Computed values

Compound	Space group	System	Method	Remark	Average electron effective mass [m0]
monoclinic C10H8N2	#14	uniaxially strained by +1% along [001]	rSCAN	doubtful	6.24
tetragonal Li2CaSnF8	#82	-	r2SCAN meta-GGA	-	0.93
GdPSeS3	P21/m	-	r²SCAN+rVV10	-	1.20
monoclinic RhF5	#15	-	r²SCAN+rVV10	-	48.00
trigonal SrCu2Se2	#164	-	r2SCAN meta-GGA	-	0.15
monoclinic Na2ZnGeSe4	#7	-	DFT (PBEsol)	-	0.23
Ba3As4	Fdd2	-	r²SCAN+rVV10	-	0.71
tetragonal Cs2SnH5F	#107	-	DFT-LDA	-	0.52
InGaSSe	Pmn21	-	r2SCAN meta-GGA	doubtful: it relaxed to a cell whose proportions differ from the given one's by over 8%	0.42
triclinic InSnS2	#2	-	r²SCAN+rVV10	-	0.77
rhombohedral Cs2KZrF6	#148	-	r2SCAN meta-GGA	-	1.70
rhombohedral SrSnZr2O6	#146	at 8 GPa	r2SCAN meta-GGA	-	0.75
monoclinic Tl2CoCl2F2	#12	-	r²SCAN+U+rVV10	-	12.00
tetragonal Fe3Se4	#80	-	r2SCAN meta-GGA	-	3.20
orthorhombic Li3CrH2O2	#65	-	r2SCAN meta-GGA	-	2.10
monoclinic Ba3CuSb2O9	#12	-	r2SCAN meta-GGA	-	0.36
hannayite ((NH4)2Mg3(HPO4)4·8H2O)	-	-	r²SCAN+rVV10	-	0.51
monoclinic AgBiO(SeO4)	#15	-	r2SCAN meta-GGA	-	0.79
Li3PmSm2Te6	C2/m	-	r²SCAN+rVV10	-	0.38
AgN2Br	Amm2	-	r²SCAN+rVV10	-	0.41
NiMoO4	P21/c	-	r²SCAN+U	-	10.00
orthorhombic CsLuScF7	#38	-	DFT (PBEsol)	doubtful	3.58
orthorhombic Na6Fe2(CO3)4(SO4)	#70	-	r²SCAN+U	-	15.00
Rb2SeF4Br2	I4/mmm	-	MS2	doubtful	0.62